First-principles data

## NbCuSi (Pnma)
DFT (r2SCAN) results
electrons per atom (filled shells, Nb 4d): 4.5
band centre from the Fermi level (filled shells, Nb 4d): -2.71 eV
electrons per atom (filled shells, Cu 3d): 9.6
band centre from the Fermi level (filled shells, Cu 3d): -4.22 eV
electrons per atom (filled shells, Si 3p): 3.1
band centre from the Fermi level (filled shells, Si 3p): -4.13 eV

## CaMgNiF6 (P-31c), at 600 K
r2SCAN+U results
median free path (heat carriers): 11 nm
median speed (heat carriers): 2.9 km/s
median lifetime (heat carriers): 3.2 ps

## YMg3Ni (P21/m)
DFT (r2SCAN) results
permittivity at 633 nm (ε1): -8.8
permittivity at 633 nm (ε2): 20

## PaSc3Tc3 (R3m)
DFT (r2SCAN) results
quadrupole coupling size (Tc): 46.4 MHz
highest NQR line (Tc): 7.72 MHz

## IrAsS4 (C2/m), hole transport
r2SCAN + spin-orbit coupling results
remark: The undoped crystal's own electrons and holes change the coefficient by 10 μV/K or more up to 10¹⁹ per cm³ at 600 K and up to 10²⁰ at 900 K, and the second set's often at heavier doping and lower temperature too. Those values, of which some even have their sign reversed, hang on the gap, and on giving electrons and holes the same relaxation time. r2SCAN usually makes a gap too narrow. HSE06 gives these bands a gap of 0.91 eV
highest power factor over relaxation time (300 K): 30 ×10¹⁰ W/(m K² s)
highest power factor over relaxation time (600 K): 64 ×10¹⁰ W/(m K² s)
highest power factor over relaxation time (900 K): 85 ×10¹⁰ W/(m K² s)

## TiSi2O6 (C2)
DFT (r2SCAN) results
mean distance from Si to its 4 nearest neighbours: 1.621 Å
mean distance from Ti to its 4 nearest neighbours: 1.809 Å

## minyulite (KAl2(PO4)2F·4H2O)
r2SCAN+rVV10 results
rms displacement at 298 K (O, a): 0.095 Å
rms displacement at 298 K (O, b): 0.103 Å
rms displacement at 298 K (O, c): 0.096 Å
rms displacement at 298 K (F, a): 0.090 Å
rms displacement at 298 K (F, b): 0.096 Å
rms displacement at 298 K (F, c): 0.091 Å

## C4H11NBr2 (Pnma)
r2SCAN+rVV10 results
bulk modulus: 14 GPa

## AuCuAl (Ama2)
hybrid DFT (HSE06) results
density of states within about 0.2 eV of the Fermi level: 0.231 states/eV per atom

## Ni2(OH)3Cl (R-3m)
r2SCAN+U results
mean Bader basin volume (Ni): 9.5 Å³
mean Bader basin volume (O): 13.8 Å³
mean Bader basin volume (H): 2.6 Å³
mean Bader basin volume (Cl): 25.7 Å³

## Hf2ON2 (Cmc21)
hybrid DFT (HSE06) results
formation energy: -2.1 eV per atom

## ZrNiSi (Pnma), electrons in the conduction band
HSE06 + spin-orbit coupling results
highest power factor over relaxation time (300 K): 11 ×10¹⁰ W/(m K² s)
highest power factor over relaxation time (600 K): 28 ×10¹⁰ W/(m K² s)
highest power factor over relaxation time (900 K): 38 ×10¹⁰ W/(m K² s)